Calculated properties

Compound & Symmetry & Method & N(E) within ~0.2 eV of EF [states/eV per atom] & Average band velocity magnitude at EF [10⁵ m/s] & Spin polarization around the Fermi energy [%] & Isotropic shear modulus μ (Hill approximation) [GPa] & Aggregate Young's modulus Y (VRH) [GPa] & Elastic constant C11 [GPa] \\
\hline
hexagonal FePdS2 & #187 & DFT (PBEsol) & 0.852 & 2.512 & -26.03 & 37.18 & 100.3 & 133.9 \\